We ran DFT-LDA on AgAl$_{3}$ [P-6m2, No. 187] and found that its cell volume is 63.41 Å³ and its number of formula units Z is 1.
We ran GGA-PBEsol on In$_{2}$Al$_{2}$PAs$_{3}$ [Pmm2, No. 25] and found that its cell volume is 197.5 Å³ and its number of formula units Z is 1.
We ran DFT-LDA on MgTiSe$_{3}$ [R-3, No. 148] and found that its cell volume (hexagonal axes, Z = 6) is 643.2 Å³.
We ran r²SCAN+SOC on LaPtGe$_{2}$Si [I4mm, No. 107] and found that its cell volume (10 atoms) is 195.5 Å³.
We ran r2SCAN meta-GGA on MnFe$_{7}$ [Fm-3m, No. 225] and found that its cell volume (32 atoms) is 398.8 Å³.
We ran r2SCAN meta-GGA on Nb$_{4}$Ta$_{3}$Mo$_{2}$ [P-3m1, No. 164] and found that its cell volume is 156.4 Å³ and its number of atoms in the cell is 9.
When LaGeI [P-3m1] is calculated with rev-vdW-DF2, the cell volume (Z = 2) is 194.0 Å³.
When PrAlGe [I4$_{1}$md, No. 109] is calculated with r2SCAN meta-GGA, the cell volume (Z = 4) is 275.9 Å³.
When NiPSe [P3m1, No. 156] is calculated with DFT-LDA, the cell volume is 45.11 Å³, the number of formula units Z is 1 and the volume per atom is 15.04 Å³.
We ran DFT-LDA on Sb$_{2}$BP$_{2}$As [Cm, No. 8] and found that its cell volume (Z = 4) is 520.5 Å³.
When InAl3 [Cmmm] is calculated with GGA-PBEsol, the cell volume is 149.5 Å³ and the number of atoms in the cell is 8.
We ran r2SCAN meta-GGA on olivine LiMgPO$_{4}$ and found that its cell volume is 278.9 Å³ and its number of atoms in the cell is 28.
When NbMoS$_{3}$ [P2$_{1}$/m, No. 11] is calculated with GGA-PBE, the cell volume (Z = 2) is 173.3 Å³ and the volume per atom is 17.33 Å³.
When MnZnCo2Se4 [P-42m] is calculated with GGA-PBEsol (remark: doubtful), the cell volume (8 atoms) is 157.6 Å³.
We ran SevenNet-0 (machine-learned potential) on GaIn$_{3}$As$_{2}$Sb$_{2}$ [P3m1, No. 156] and found that its cell volume is 251.6 Å³, its number of formula units Z is 1 and its volume per atom is 31.45 Å³.
We ran rev-vdW-DF2 on ZnZr$_{3}$ [Pmm2, No. 25] and found that its cell volume is 82.64 Å³ and its number of atoms in the cell is 4.
We ran PET-OMAD-S (machine-learned potential) on HfZr$_{5}$AlSb$_{2}$ [Amm2, No. 38] and found that its cell volume (Z = 2) is 386.7 Å³ and its volume per atom is 21.48 Å³.
When Ir$_{2}$Ru [Immm, No. 71] is calculated with GGA-PBEsol, the cell volume is 82.92 Å³ and the number of atoms in the cell is 6.
When Zr$_{3}$BN [R-3, No. 148] is calculated with GGA-PBEsol, the cell volume (hexagonal axes) is 459.7 Å³ and the number of formula units Z is 6.
When Ga$_{3}$N$_{2}$Sb [Cm, No. 8] is calculated with HSE06 hybrid DFT, the cell volume is 390.2 Å³, the number of formula units Z is 4 and the volume per atom is 16.26 Å³.
We ran DFT-LDA on Al$_{5}$PBi$_{2}$Sb$_{2}$ [R3m, No. 160] and found that its cell volume (hexagonal axes) is 840.2 Å³ and its number of formula units Z is 3.
When NbW$_{2}$Mo$_{4}$ [I4mm, No. 107] is calculated with PET-OMat-S (machine-learned potential), the cell volume (Z = 2) is 227.1 Å³.
We ran HSE06 hybrid DFT on beryl (Be$_{3}$Al$_{2}$Si$_{6}$O$_{18}$) and found that its cell volume is 676.3 Å³, its number of formula units Z is 2 and its volume per atom is 11.66 Å³.
We ran GGA-PBEsol on Mo$_{2}$Fe$_{3}$Co [P6$_{3}$/mmc, No. 194] and found that its cell volume (12 atoms) is 140.7 Å³ and its volume per atom is 11.72 Å³.